Calculated properties

Q: What does r2SCAN give for BaSc2Si3O10 (P21/m)?
A: The rms displacement along one axis at 298 K (Ba) is 0.085 Å, the rms displacement along one axis at 298 K (Sc) is 0.068 Å, the rms displacement along one axis at 298 K (Si) is 0.065 Å and the rms displacement along one axis at 298 K (O) is 0.087 Å.

Q: What does r2SCAN give for orthorhombic ordered Sr₀.₅Ca₀.₅SnO₃ (Pmc2₁, orthorhombic)?
A: The rms displacement along one axis at 298 K (Sr) is 0.077 Å, the rms displacement along one axis at 298 K (Ca) is 0.087 Å, the rms displacement along one axis at 298 K (Sn) is 0.053 Å and the rms displacement along one axis at 298 K (O) is 0.084 Å.

Q: What does r2SCAN give for Sr2Ag(PO4)2 (C2/m)?
A: The rms displacement along one axis at 298 K (Ag) is 0.094 Å, the rms displacement along one axis at 298 K (Sr) is 0.097 Å, the rms displacement along one axis at 298 K (P) is 0.086 Å and the rms displacement along one axis at 298 K (O) is 0.110 Å.

Q: What does r2SCAN give for trigonal gallium aluminum oxide Ga₂Al₄O₉ (P3̄c1, trigonal)?
A: The rms displacement along one axis at 298 K (Ga) is 0.055 Å, the rms displacement along one axis at 298 K (Al) is 0.055 Å and the rms displacement along one axis at 298 K (O) is 0.059 Å.

Q: What does r2SCAN+U give for monoclinic magnesium cobalt oxide Mg₅CoO₆ (C2/m, monoclinic)?
A: The rms displacement along one axis at 298 K (Mg) is 0.064 Å, the rms displacement along one axis at 298 K (Co) is 0.060 Å and the rms displacement along one axis at 298 K (O) is 0.064 Å.

Task: estimate the r2SCAN result for cubic ytterbium palladium hydride YbPdH₃ (Pm3̄m, cubic).
Answer: rms displacement along one axis at 298 K (Yb) 0.092 Å, rms displacement along one axis at 298 K (Pd) 0.086 Å and rms displacement along one axis at 298 K (H) 0.169 Å

Task: estimate the r2SCAN result for monoclinic zinc manganese gallium sulfide ZnMnGa₄S₈ (C2, monoclinic).
Answer: rms displacement along one axis at 298 K (Zn) 0.108 Å, rms displacement along one axis at 298 K (Mn) 0.111 Å, rms displacement along one axis at 298 K (Ga) 0.098 Å and rms displacement along one axis at 298 K (S) 0.100 Å

Task: estimate the r2SCAN result for CaSn2F6 (C2/c).
Answer: rms displacement along one axis at 298 K (Ca) 0.123 Å, rms displacement along one axis at 298 K (Sn) 0.128 Å and rms displacement along one axis at 298 K (F) 0.147 Å

Q: What does r2SCAN+U give for tetragonal barium nickel tin oxide BaNi₂Sn₂O₇ (I4/mmm, tetragonal)?
A: The rms displacement along one axis at 298 K (Ba) is 0.081 Å, the rms displacement along one axis at 298 K (Ni) is 0.063 Å, the rms displacement along one axis at 298 K (Sn) is 0.052 Å and the rms displacement along one axis at 298 K (O) is 0.079 Å.

Task: estimate the r2SCAN+rVV10 result for monoclinic potassium strontium cerium selenide K₂SrCeSe₄ (P2/m, monoclinic).
Answer: rms displacement along one axis at 298 K (K) 0.136 Å, rms displacement along one axis at 298 K (Sr) 0.104 Å, rms displacement along one axis at 298 K (Ce) 0.091 Å and rms displacement along one axis at 298 K (Se) 0.106 Å

Task: estimate the r2SCAN+U result for orthorhombic Ni₃(AsO₄)₂ (nickel(II) arsenate) (Cmce, orthorhombic).
Answer: rms displacement along one axis at 298 K (Ni) 0.067 Å, rms displacement along one axis at 298 K (As) 0.057 Å and rms displacement along one axis at 298 K (O) 0.075 Å

Task: estimate the r2SCAN result for triclinic CN₂O₄Pr₂Si (P1̄, triclinic).
Answer: rms displacement along one axis at 298 K (Pr) 0.074 Å, rms displacement along one axis at 298 K (Si) 0.068 Å, rms displacement along one axis at 298 K (C) 0.096 Å, rms displacement along one axis at 298 K (O) 0.088 Å and rms displacement along one axis at 298 K (N) 0.114 Å

Q: What does r2SCAN+rVV10 give for monoclinic As₂S₂Se (P2₁/c, monoclinic)?
A: The rms displacement along one axis at 298 K (As) is 0.125 Å, the rms displacement along one axis at 298 K (Se) is 0.129 Å and the rms displacement along one axis at 298 K (S) is 0.137 Å.

Task: estimate the r2SCAN+U result for Co2O3 (Pbca).
Answer: rms displacement along one axis at 298 K (Co) 0.044 Å and rms displacement along one axis at 298 K (O) 0.054 Å

Q: What does r2SCAN+U give for trigonal As₂CoO₆ (P3̄1m, trigonal)?
A: The rms displacement along one axis at 298 K (Co) is 0.070 Å, the rms displacement along one axis at 298 K (As) is 0.054 Å and the rms displacement along one axis at 298 K (O) is 0.066 Å.

Task: estimate the r2SCAN+rVV10 result for MgB (R-3m).
Answer: rms displacement along one axis at 298 K (Mg) 0.082 Å and rms displacement along one axis at 298 K (B) 0.070 Å

Q: What does r2SCAN give for rhombohedral AsCuGeS (R3m, rhombohedral)?
A: The rms displacement along one axis at 298 K (Cu) is 0.118 Å, the rms displacement along one axis at 298 K (Ge) is 0.092 Å, the rms displacement along one axis at 298 K (As) is 0.091 Å and the rms displacement along one axis at 298 K (S) is 0.098 Å.

Task: estimate the r2SCAN+rVV10 result for rhombohedral bismuth magnesium selenide Bi₂MgSe₄ (R3̄m, rhombohedral).
Answer: rms displacement along one axis at 298 K (Bi) 0.112 Å, rms displacement along one axis at 298 K (Mg) 0.116 Å and rms displacement along one axis at 298 K (Se) 0.106 Å

Q: What does r2SCAN+rVV10 give for monoclinic lanthanum bromide La₂Br₅ (P2₁/m, monoclinic)?
A: The rms displacement along one axis at 298 K (La) is 0.108 Å and the rms displacement along one axis at 298 K (Br) is 0.122 Å.

Q: What does r2SCAN give for CuCoPtS4 (Imma)?
A: The rms displacement along one axis at 298 K (Cu) is 0.092 Å, the rms displacement along one axis at 298 K (Co) is 0.062 Å, the rms displacement along one axis at 298 K (Pt) is 0.058 Å and the rms displacement along one axis at 298 K (S) is 0.069 Å.

Q: What does r2SCAN give for M'-europium orthotantalate?
A: The rms displacement along one axis at 298 K (Eu) is 0.063 Å, the rms displacement along one axis at 298 K (Ta) is 0.057 Å and the rms displacement along one axis at 298 K (O) is 0.078 Å.

Q: What does r2SCAN+rVV10 give for orthorhombic PS₄SrTl (Pnma, orthorhombic)?
A: The rms displacement along one axis at 298 K (Tl) is 0.176 Å, the rms displacement along one axis at 298 K (Sr) is 0.138 Å, the rms displacement along one axis at 298 K (P) is 0.118 Å and the rms displacement along one axis at 298 K (S) is 0.141 Å.

Q: What does r2SCAN+U give for BaV6O11 (Cmcm)?
A: The rms displacement along one axis at 298 K (Ba) is 0.072 Å, the rms displacement along one axis at 298 K (V) is 0.066 Å and the rms displacement along one axis at 298 K (O) is 0.075 Å.

Task: estimate the r2SCAN+rVV10 result for Ca3Sn2S7 (P63).
Answer: rms displacement along one axis at 298 K (Ca) 0.114 Å, rms displacement along one axis at 298 K (Sn) 0.104 Å and rms displacement along one axis at 298 K (S) 0.112 Å